Simulation summary

Task: estimate the r2SCAN+rVV10 result for CuLaCa (I4mm).
Answer: magnitude of the La quadrupole coupling constant 32.7 MHz, highest nuclear quadrupole resonance frequency of lanthanum 7.00 MHz, zz component of the Cu electric-field-gradient tensor in its principal axis system 0.64 ×10²¹ V/m², ηQ(Cu) 0.00, magnitude of the Cu quadrupole coupling constant 3.39 MHz and highest nuclear quadrupole resonance frequency of copper 1.69 MHz

Q: What does r2SCAN give for Mo2ThSi2C (P4/mmm)?
A: The magnitude of the Mo quadrupole coupling constant is 7.62 MHz, the highest nuclear quadrupole resonance frequency of molybdenum is 2.06 MHz, the zz component of the Si electric-field-gradient tensor in its principal axis system is 1.76 ×10²¹ V/m², the ηQ(Si) is 0.00, the zz component of the C electric-field-gradient tensor in its principal axis system is 1.97 ×10²¹ V/m² and the ηQ(C) is 0.00.

Task: estimate the r2SCAN+U result for MnBe2Cl6 (C2/c).
Answer: magnitude of the Mn quadrupole coupling constant 14.7 MHz and highest nuclear quadrupole resonance frequency of manganese 4.02 MHz

Q: What does r2SCAN give for Hf2Cr3Si (P63/mmc)?
A: The magnitude of the Cr quadrupole coupling constant is 17.0 MHz, the highest nuclear quadrupole resonance frequency of chromium is 9.14 MHz, the zz component of the Si electric-field-gradient tensor in its principal axis system is -2.55 ×10²¹ V/m² and the ηQ(Si) is 0.01.

Task: estimate the r2SCAN result for ReSr2LiN4 (P21/m).
Answer: magnitude of the Re quadrupole coupling constant 309 MHz and highest nuclear quadrupole resonance frequency of rhenium 81.8 MHz

Task: estimate the r2SCAN result for ZrEuSi3O9 (P-6c2).
Answer: magnitude of the Zr quadrupole coupling constant 3.26 MHz, highest nuclear quadrupole resonance frequency of zirconium 0.977 MHz, zz component of the Si electric-field-gradient tensor in its principal axis system 2.31 ×10²¹ V/m² and ηQ(Si) 0.57

Q: What does r2SCAN give for RuLa2Ba4SbO12 (C2/m)?
A: The magnitude of the Ru quadrupole coupling constant is 5.33 MHz, the highest nuclear quadrupole resonance frequency of ruthenium is 1.45 MHz, the zz component of the Sb electric-field-gradient tensor in its principal axis system is 0.34 ×10²¹ V/m², the ηQ(Sb) is 0.96, the magnitude of the Sb quadrupole coupling constant is 4.43 MHz and the highest nuclear quadrupole resonance frequency of antimony is 1.18 MHz.

Task: estimate the r2SCAN result for Ga2InZn2 (P4/mbm).
Answer: magnitude of the In quadrupole coupling constant 67.2 MHz, highest nuclear quadrupole resonance frequency of indium 11.2 MHz, zz component of the Ga electric-field-gradient tensor in its principal axis system -4.06 ×10²¹ V/m², ηQ(Ga) 0.66, magnitude of the Ga quadrupole coupling constant 16.8 MHz and highest nuclear quadrupole resonance frequency of gallium 8.99 MHz

Q: What does r2SCAN give for RuCaF6 (P312)?
A: The magnitude of the Ru quadrupole coupling constant is 275 MHz, the highest nuclear quadrupole resonance frequency of ruthenium is 82.6 MHz, the zz component of the F electric-field-gradient tensor in its principal axis system is 14.1 ×10²¹ V/m² and the ηQ(F) is 0.28.

Task: estimate the r2SCAN result for Ga6PdSr (P4/mmm).
Answer: magnitude of the Pd quadrupole coupling constant 24.1 MHz and highest nuclear quadrupole resonance frequency of palladium 7.23 MHz

Q: What does r2SCAN give for Au14GeSb (Amm2)?
A: The magnitude of the Sb quadrupole coupling constant is 99.4 MHz and the highest nuclear quadrupole resonance frequency of antimony is 29.1 MHz.

Q: What does r2SCAN+rVV10 give for KNaSn2I6 (R3)?
A: The magnitude of the Na quadrupole coupling constant is 0.206 MHz and the highest nuclear quadrupole resonance frequency of sodium is 0.103 MHz.

Task: estimate the r2SCAN result for Pt9PdSb2 (P4/mmm).
Answer: magnitude of the Sb quadrupole coupling constant 19.5 MHz and highest nuclear quadrupole resonance frequency of antimony 5.86 MHz

Task: estimate the r2SCAN result for SrVOSe2 (C2/m).
Answer: magnitude of the O quadrupole coupling constant 1.25 MHz and highest nuclear quadrupole resonance frequency of oxygen 0.375 MHz

Q: What does r2SCAN give for AgHf2ScN (P4/mmm)?
A: The magnitude of the N quadrupole coupling constant is 0.177 MHz and the highest nuclear quadrupole resonance frequency of nitrogen is 0.133 MHz.

Q: What does r2SCAN+rVV10 give for VCu2Rb2Te4 (C222)?
A: The magnitude of the V quadrupole coupling constant is 1.95 MHz, the highest nuclear quadrupole resonance frequency of vanadium is 0.414 MHz, the zz component of the Te electric-field-gradient tensor in its principal axis system is 10.5 ×10²¹ V/m² and the ηQ(Te) is 0.50.